Computed values

CuVMo2N4 (space group P-6m2), rich: N | r2SCAN | surface energy of the easiest face's energetically favored termination at the upper limit of the N chemical potential 2.25 J/m^2